Calculated properties

AuF (space group P21/m, #11) by r²SCAN+rVV10 -> 46 component of the elastic stiffness tensor in Voigt notation -24.8 GPa
ZnBi2Se4 (space group C2/m, #12) by r²SCAN+rVV10 -> 44 component of the elastic stiffness tensor in Voigt notation 6.3 GPa, 55 component of the elastic stiffness tensor in Voigt notation 17.0 GPa, 66 component of the elastic stiffness tensor in Voigt notation 30.1 GPa, 15 component of the elastic stiffness tensor in Voigt notation -3.1 GPa, 25 component of the elastic stiffness tensor in Voigt notation 0.3 GPa, 35 component of the elastic stiffness tensor in Voigt notation -1.0 GPa
ZnNi2Y6 (space group Immm, #71) by r2SCAN -> 11 component of the elastic stiffness tensor in Voigt notation 91.6 GPa, 12 component of the elastic stiffness tensor in Voigt notation 38.6 GPa, 13 component of the elastic stiffness tensor in Voigt notation 47.8 GPa, 22 component of the elastic stiffness tensor in Voigt notation 100 GPa, 23 component of the elastic stiffness tensor in Voigt notation 33.3 GPa, 33 component of the elastic stiffness tensor in Voigt notation 96.8 GPa
CuCa8N2 (space group C2/m, #12) by r2SCAN -> 46 component of the elastic stiffness tensor in Voigt notation 4.9 GPa
Mg2Rh2In (space group Immm) by r2SCAN -> 44 component of the elastic stiffness tensor in Voigt notation 12.4 GPa, 55 component of the elastic stiffness tensor in Voigt notation 45.5 GPa, 66 component of the elastic stiffness tensor in Voigt notation 50.2 GPa
V4AgO10 (space group P1, #1) by r²SCAN+U -> 44 component of the elastic stiffness tensor in Voigt notation 4.6 GPa, 55 component of the elastic stiffness tensor in Voigt notation 11.1 GPa, 66 component of the elastic stiffness tensor in Voigt notation 47.8 GPa, 14 component of the elastic stiffness tensor in Voigt notation 5.2 GPa, 15 component of the elastic stiffness tensor in Voigt notation 3.0 GPa, 16 component of the elastic stiffness tensor in Voigt notation 6.0 GPa
RhY4Te2Se (space group P2/m, #10) by r²SCAN+rVV10 -> 44 component of the elastic stiffness tensor in Voigt notation 49.6 GPa, 55 component of the elastic stiffness tensor in Voigt notation 36.9 GPa, 66 component of the elastic stiffness tensor in Voigt notation 37.5 GPa, 15 component of the elastic stiffness tensor in Voigt notation -9.4 GPa, 25 component of the elastic stiffness tensor in Voigt notation 14.7 GPa, 35 component of the elastic stiffness tensor in Voigt notation -2.3 GPa
C8H13NO2 (space group P21, #4) by r²SCAN+rVV10 -> 46 component of the elastic stiffness tensor in Voigt notation -2.7 GPa
Ni3FeP2 (space group Ibam, #72) by r2SCAN -> 44 component of the elastic stiffness tensor in Voigt notation 44.2 GPa, 55 component of the elastic stiffness tensor in Voigt notation 66.6 GPa, 66 component of the elastic stiffness tensor in Voigt notation 58.1 GPa
FeRbSe2 (space group C2/c, #15) by r²SCAN+rVV10 -> 11 component of the elastic stiffness tensor in Voigt notation 33.0 GPa, 12 component of the elastic stiffness tensor in Voigt notation 13.1 GPa, 13 component of the elastic stiffness tensor in Voigt notation 14.0 GPa, 22 component of the elastic stiffness tensor in Voigt notation 31.9 GPa, 23 component of the elastic stiffness tensor in Voigt notation 7.8 GPa, 33 component of the elastic stiffness tensor in Voigt notation 60.1 GPa
Ca2BN (space group C2/m, #12) by r²SCAN+rVV10 -> 44 component of the elastic stiffness tensor in Voigt notation 25.7 GPa, 55 component of the elastic stiffness tensor in Voigt notation 20.8 GPa, 66 component of the elastic stiffness tensor in Voigt notation 13.9 GPa, 15 component of the elastic stiffness tensor in Voigt notation -5.0 GPa, 25 component of the elastic stiffness tensor in Voigt notation 0.8 GPa, 35 component of the elastic stiffness tensor in Voigt notation 5.3 GPa
KPrSe2O8 (space group P21/c, #14) by r2SCAN -> 44 component of the elastic stiffness tensor in Voigt notation 26.8 GPa, 55 component of the elastic stiffness tensor in Voigt notation 25.9 GPa, 66 component of the elastic stiffness tensor in Voigt notation 22.4 GPa, 15 component of the elastic stiffness tensor in Voigt notation 0.0 GPa, 25 component of the elastic stiffness tensor in Voigt notation -2.1 GPa, 35 component of the elastic stiffness tensor in Voigt notation 7.0 GPa
GaTiHfC (space group P-3m1, #164) by r2SCAN -> 11 component of the elastic stiffness tensor in Voigt notation 316 GPa, 12 component of the elastic stiffness tensor in Voigt notation 71.9 GPa, 13 component of the elastic stiffness tensor in Voigt notation 71.6 GPa, 33 component of the elastic stiffness tensor in Voigt notation 273 GPa, 44 component of the elastic stiffness tensor in Voigt notation 105 GPa, 14 component of the elastic stiffness tensor in Voigt notation -7.0 GPa
CuNO3 (space group R-3c, #167) by r2SCAN -> 11 component of the elastic stiffness tensor in Voigt notation 130 GPa, 12 component of the elastic stiffness tensor in Voigt notation 80.6 GPa, 13 component of the elastic stiffness tensor in Voigt notation 52.8 GPa, 33 component of the elastic stiffness tensor in Voigt notation 93.2 GPa, 44 component of the elastic stiffness tensor in Voigt notation 15.6 GPa, 14 component of the elastic stiffness tensor in Voigt notation -2.4 GPa
C6H6I2N2O (space group P-1, #2) by r²SCAN+rVV10 -> 24 component of the elastic stiffness tensor in Voigt notation 3.4 GPa, 25 component of the elastic stiffness tensor in Voigt notation -2.6 GPa, 26 component of the elastic stiffness tensor in Voigt notation -0.8 GPa, 34 component of the elastic stiffness tensor in Voigt notation 23.5 GPa, 35 component of the elastic stiffness tensor in Voigt notation -15.2 GPa, 36 component of the elastic stiffness tensor in Voigt notation -8.1 GPa
C6H6N2O8U (space group Pc, #7) by r²SCAN+rVV10 -> 44 component of the elastic stiffness tensor in Voigt notation 15.0 GPa, 55 component of the elastic stiffness tensor in Voigt notation 22.5 GPa, 66 component of the elastic stiffness tensor in Voigt notation 14.8 GPa, 15 component of the elastic stiffness tensor in Voigt notation -10.0 GPa, 25 component of the elastic stiffness tensor in Voigt notation -0.9 GPa, 35 component of the elastic stiffness tensor in Voigt notation -22.8 GPa